First-principles data

Within r2SCAN+U, Y₇Cu₁₆TaO₃₂ in P1 is found to have an energy of formation of -1.88 eV per atom.
MgTaIr₂ in P4/mmm was studied in optPBE-vdW, where its density of states within about 0.2 eV of the Fermi level equals 0.664 states/eV per atom and its mean Fermi velocity equals 4.259 10⁵ m/s.
Within r2SCAN with HSE06 band edges, gallium at a substitutional site (Ga_{Si}) in hexagonal diamond Si (at the defect's most favorable μ limit) is found to have a formation energy with Fermi level at valence band top (charge 0) of 0.77 eV and a formation energy with Fermi level at valence band top (charge -1) of 0.81 eV.
SrCaMgSbAs in Cmc2₁ was studied in hybrid DFT (HSE06), where its computed least direct gap equals 2.04 eV, its computed band gap with spin-orbit coupling equals 1.49 eV and its computed least direct gap with spin-orbit coupling equals 1.91 eV.
CaPuPd₂P₂ in P3̄m1 was studied in hybrid DFT (HSE06), where its computed band gap equals 0.00 eV.
Hg₃GeO₄ in P1 was studied in MACE-MPA-0+D3(BJ) (machine-learned potential), where its energy of formation equals -0.89 eV per atom.
Within r2SCAN+rVV10 with HSE06 band edges, the In₂O₃(110) (bixbyite type)/Pb(111) interface is found to have an electron barrier of -0.23 eV.
BaV₃O₈ in P2₁/m (T = 300 K) was studied in r2SCAN+U, where its median speed (heat carriers along the worst direction) equals 1.4 km/s.